Simulation summary

* K2SrSnTe4 in I-42m, +0.75% uniaxial strain along [100]: DFT-LDA volume per atom 33 Å3/atom